## ZrS3 (zirconium trisulfide) (space group P21/m)
r2SCAN+D4 results
energy barrier for interlayer sliding: 2.62 meV/Å²

## MnPt2Se6 (space group C2/m)
r2SCAN+rVV10 results
energy barrier for interlayer sliding: 3.30 meV/Å²